We ran r2SCAN on Ti3Nb3B4 in Amm2 and found that its elastic constant (C11) is 358 GPa, its elastic constant (C12) is 135 GPa, its elastic constant (C13) is 130 GPa, its elastic constant (C22) is 410 GPa, its elastic constant (C23) is 126 GPa and its elastic constant (C33) is 380 GPa.
We ran r2SCAN on Ag5SbO4 in C2/m, #12 and found that its elastic constant (C44) is 5.3 GPa, its elastic constant (C55) is 39.3 GPa, its elastic constant (C66) is 27.5 GPa, its elastic constant (C15) is -4.4 GPa, its elastic constant (C25) is -3.3 GPa and its elastic constant (C35) is 4.4 GPa.
When Ti3MoMn2 in P4/mmm is calculated with r2SCAN, the elastic constant (C11) is 152 GPa, the elastic constant (C12) is 66.0 GPa, the elastic constant (C13) is 73.4 GPa, the elastic constant (C33) is 189 GPa, the elastic constant (C44) is 24.1 GPa and the elastic constant (C66) is 51.2 GPa.
We ran r2SCAN on ZrTiO4 in P2_12_12, #18 and found that its elastic constant (C11) is 310 GPa, its elastic constant (C12) is 178 GPa, its elastic constant (C13) is 181 GPa, its elastic constant (C22) is 338 GPa, its elastic constant (C23) is 124 GPa and its elastic constant (C33) is 286 GPa.